ScAl(SH)2S2 [P1]
functional: r2SCAN+rVV10
volume of the unit cell (Z = 1): 153.5 Å³
volume per atom: 19.19 Å³

TaW2Ge6 [C222]
functional: GGA-PBEsol
cell volume: 273.9 Å³
number of atoms in the cell: 18

PdPtAu2Cu2In2 [C222]
functional: HISS
unit cell volume (Z = 2): 256.8 Å³

Sr₆As₃ICl₂ [C2/m]
functional: r²SCAN
cell volume V (Z = 2): 795.1 Å³
volume per atom: 33.13 Å³